Calculations on Pd3Au2CuSn2 [Pmm2] with MACE-MPA-0 (machine-learned potential) yield a unit cell volume of 137.0 Å³ and a number of atoms in the cell of 8. With DFT (PBEsol), we obtain for Ti2Mo2C3 [C2/m] a unit cell volume (Z = 2) of 155.1 Å³ and a volume per atom of 11.08 Å³. With EAM (force field), we obtain for CuAl11 [C2/m] a unit cell volume (Z = 2) of 394.5 Å³ and a volume per atom of 16.44 Å³. With PET-OMat-S (machine-learned potential), we obtain for ScAgAl [Amm2] a unit cell volume (Z = 2) of 114.3 Å³. Calculations on NaSr2AcF8 [Pmmm] with DFT (r2SCAN) yield a unit cell volume of 198.1 Å³ and a number of atoms in the cell of 12. With rVV10, we obtain for α-tin monoxide [P4/nmm] a unit cell volume of 74.85 Å³ and a number of formula units Z of 2. With HSE06+D3(BJ), we obtain for HfZrSe10 [Amm2] a unit cell volume of 587.9 Å³ and a number of formula units Z of 2. With PET-MAD-S 1.6 (machine-learned potential), we obtain for Rh2PdSn [I4/mmm] a unit cell volume (8 atoms) of 123.2 Å³ and a volume per atom of 15.40 Å³.